First-principles data

## MnGaO3 [P63/mmc]
PBEsol+DMFT results
largest long-lived d-shell local moment in the paramagnetic state: 3.935 μ_B
instantaneous d-shell moment (maximum over sites): 4.005 μ_B

## CuNiSbS₄ [#74]
r2SCAN meta-GGA results
heat of formation: -0.35 eV per atom